According to r²SCAN, the Ni-Au compound NiAu3 (P4/mmm, No. 123) has a density of states at the Fermi level of 0.20 per eV per atom.